Simulation summary

rhombohedral Nb3Si(PO4)6 (R3) by DFT-HSE06 => max abs(m) in Nb atomic spheres 0.48 μ_B
monoclinic SrGe3S4 (Pm) by DFT-r2SCAN => second-order elastic constant C11 56.8 GPa, second-order elastic constant C12 37.3 GPa, second-order elastic constant C13 19.9 GPa, second-order elastic constant C22 85.8 GPa, second-order elastic constant C23 17.1 GPa, second-order elastic constant C33 77.2 GPa
CsHgF4 (C2/c) by r²SCAN+rVV10 => density 5.93 g cm⁻³, energy relative to competing phases 5 meV atom⁻¹, crystal binding energy relative to isolated atoms 2.78 eV/atom
monoclinic Ag4Te2S (C2/m) by DFT-r2SCAN => DOS at E_F 0.16 per eV per atom
SrLa5Te8 (I-4) by r²SCAN+rVV10 => orbital-resolved DOS at E_F for Sr 4d (eV⁻¹ per Sr atom) 0.24, orbital-resolved DOS at E_F for La 5d (eV⁻¹ per La atom) 1.07, orbital-resolved DOS at E_F for La 4f (eV⁻¹ per La atom) 0.34, orbital-resolved DOS at E_F for Te 5s (eV⁻¹ per Te atom) 0.012, orbital-resolved DOS at E_F for Te 5p (eV⁻¹ per Te atom) 0.067
Ir4Zn2SnGe (P4/mmm) by DFT-r2SCAN => Drude plasma frequency 6.30 eV, root-mean-square Fermi velocity 8.74 ×10⁵ m/s, product of resistivity and mean free path 11.3 ×10⁻¹⁶ Ω m², smallest principal plasma frequency 5.72 eV, highest plasma frequency ω_p in any direction 7.31 eV, ρ_0λ along the best axis 7.86 ×10⁻¹⁶ Ω m²
rhombohedral Mg2FeTaO6 (R3) by r²SCAN+U => modulus of elasticity in shear 90.3 GPa, E 232 GPa, Poisson coefficient 0.28, density 5.98 g cm⁻³, bulk modulus 179 GPa, universal anisotropy index A^U 0.18
monoclinic Sr2YNbO6 (P2_1/c) by r²SCAN+rVV10 => density 5.39 g cm⁻³, energy relative to competing phases -38 meV atom⁻¹, crystal binding energy relative to isolated atoms 6.66 eV/atom
monoclinic SrP3 (C2/m), evaluated at temperature T = 300 K by DFT-r2SCAN => lattice contribution to the thermal conductivity 2.8 W m⁻¹ K⁻¹, κ_L (isotopically pure) 2.8 W m⁻¹ K⁻¹, phonon thermal conductivity κ_ph in grains of size 100 nm 1.9 W m⁻¹ K⁻¹, phonon thermal diffusivity 1.7 mm²/s, C_V per unit volume 1.63 MJ/(m³ K), heat-capacity-weighted phonon–phonon linewidth in per cent of frequency 1.4
tetragonal Ba3NiTe4 (I-4m2) by DFT-r2SCAN => magnetic moment per atom 0.00 μB per atom
monoclinic BaPd(PO4)2 (C2/m), hole carriers by r²SCAN + SOC (remark: The undoped crystal's own electrons and holes change the coefficient by 10 μV/K or more up to 10¹⁸ per cm³ at 900 K, and the second set's often at heavier doping and lower temperature too. Those values hang on the gap, and on giving electrons and holes the same relaxation time. r2SCAN usually makes a gap too narrow. HSE06 gives these bands a gap of 2.62 eV) => largest ratio of power factor to scattering time at 300 K 9.2 ×10¹⁰ W/(m K² s), largest ratio of power factor to scattering time at 600 K 17 ×10¹⁰ W/(m K² s), largest ratio of power factor to scattering time at 900 K 22 ×10¹⁰ W/(m K² s)
rhombohedral Ba3Lu4O9 (R3), oxygen vacancy (V_O), at (0.0, 0.54, 0.58) on the 9b Wyckoff position by DFT-HSE06 (remark: further charges may be stable) => (2+/+) CTL above the VBM 3.17 eV, (2+/+) CTL below the CBM 1.93 eV, (+/0) CTL above the VBM 3.92 eV, (+/0) CTL below the CBM 1.18 eV
monoclinic UOIBr2 (C2/m) by r²SCAN+rVV10 => E above hull 26 meV atom⁻¹, crystal binding energy relative to isolated atoms 4.56 eV/atom, density 5.90 g cm⁻³, formation energy with SOC -1.931 eV/atom
Y7Fe2Te2 (Imm2) by DFT-r2SCAN => d ln M/d ln V 0.82, bulk modulus 56.9 GPa
(0001)-oriented trigonal Rh2Al3 surface (P-3m1), 10.2 Å thick by rev-vdW-DF2 => calculated band gap 0.00 eV
monoclinic BiMg9In15Sn7N32 (Cm) by DFT-r2SCAN => density 6.04 g cm⁻³, energy relative to competing phases 31 meV atom⁻¹, crystal binding energy relative to isolated atoms 3.87 eV/atom
monoclinic benzene (C6H6) (P2_1/c), at p = 1.5 GPa by HSE06+BSE => E_B of the lowest-lying direct exciton 1.804 eV, n(589 nm) with excitonic effects 1.968
(10-1)-oriented monoclinic TaOBr3 surface (C2/m) by r²SCAN+rVV10 => surface energy γ 0.14 J/m²
tetragonal Sr3Sc2O5S (P4/mmm), +2.25% (001) biaxial strain by DFT-PBEsol => lowest ω_opt(Γ) (< 0 if imaginary) -53.57 cm⁻¹, ⟨ε_∞⟩ 4.671, polarization-averaged long-wavelength refractive index 2.161, birefringence Δn (n_e − n_o) -0.013
(010)-oriented monoclinic Hg3Bi4Sb2 surface (C2/m) by r²SCAN+rVV10 => vacuum work function 4.12 eV
rhombohedral Ba3NiO4 (R-3c), niobium on the nickel site (Nb_Ni), sublattice concentration 1/4 by DFT-PBEsol => total spin moment m_s of the cell 5 μ_B, largest atomic spin magnetic moment 1.128 μ_B
KLaZr2O6 (P4/mmm) by mBEEF => volume per atom 14.1 Å³/atom
tetragonal ScNbPd14 (P4/mmm) by DFT-r2SCAN => average volume of scandium atoms by Bader partitioning 9.5 Å3, average volume of niobium atoms by Bader partitioning 12.5 Å3, average volume of palladium atoms by Bader partitioning 15.8 Å3
monoclinic Sr2LuMn2FeO9 (P2_1/c) by r²SCAN+U => magnetic moment per atom 0.73 μB per atom
orthorhombic NbVFe (Imma) by DFT-r2SCAN => mean V spin moment together with the spin it induces in its surroundings 0.41 μ_B, mean Fe spin moment together with the spin it induces in its surroundings 1.93 μ_B
C12H9Cl4NO2 (P-1) by r²SCAN+rVV10 => electron effective mass along a direction 13° from [100] 11 m₀, m_e* at 19° from [110] 44 m₀
tetragonal AgCuCdSiSe4 (I-4), selenium vacancy (V_Se) by DFT-HSE06 => (2+/0) CTL above the VBM 0.35 eV, (2+/0) CTL below the CBM 1.02 eV
triclinic CrNi2S4 (P-1), using the CrV2S4 cell parameters by PBEsol+DMFT => largest paramagnetic-state d-shell local moment at long times 2.178 μ_B, highest instantaneous on-site magnetic moment of the d electrons 2.726 μ_B
orthorhombic CaPtAg (Imma) by DFT-r2SCAN => 450 nm reflectance 55 %, 550 nm reflectance 48 %, 633 nm reflectance 58 %, 650 nm reflectance 60 %
tetragonal La4Cu4O4Se3S (P4mm) by DFT-r2SCAN => E_f -2.23 eV/atom
orthorhombic TiTaP (Pnma) by DFT-r2SCAN => electric field gradient V_zz at Ti -1.26 ×10²¹ V/m², (V_xx − V_yy)/V_zz at the Ti site 0.70, magnitude of C_Q(Ti) 7.55 MHz, highest-frequency Ti NQR line 1.53 MHz, electric field gradient V_zz at Ta -10.7 ×10²¹ V/m², (V_xx − V_yy)/V_zz at the Ta site 0.33
orthorhombic Ta3Ru4Sn (Pmmm) by DFT-r2SCAN => resistivity × MFP, worst axis 35.4 ×10⁻¹⁶ Ω m²